Computed values

Calculations on CrWF6 [R-3] with r2SCAN+rVV10 fit to orders yield a spin-wave stiffness by the fit to orders of 45 meV Å².